Calculated properties

crystal, method, ΔE_v (RbBr relative to Si) [eV], ΔE_c (RbBr relative to Si) [eV]
"cubic RbBr(110)/cubic Si(100), fit 4", r2SCAN+rVV10 with HSE06 band edges, -3.02, 1.23